{"formula": "Sc6TeO12", "sg": "R-3", "case": "Sc vacancy, in the growth that favours it most", "xc": "r2SCAN with HSE06 band edges", "remark": "further charges may be stable", "defect formation energy at mid-gap [eV]": 3.00}
{"formula": "24R-SiC", "sg": "R3m, No. 160", "case": "Si-site Ti, site 3a at 0 0 0.29, in the growth that favours it most", "xc": "r2SCAN with HSE06 band edges", "defect formation energy at mid-gap [eV]": 2.43}
{"formula": "ZnSb2O4", "sg": "P42/mbc", "case": "interstitial O, in the growth that favours it most", "xc": "r2SCAN with HSE06 band edges", "remark": "further charges may be stable", "defect formation energy at mid-gap [eV]": 1.88}
{"formula": "CdCN2", "sg": "R-3m", "case": "Cd vacancy, in equilibrium with the phases into which the crystal would decompose", "xc": "r2SCAN with HSE06 band edges", "remark": "further charges may be stable", "defect formation energy at mid-gap [eV]": 1.69}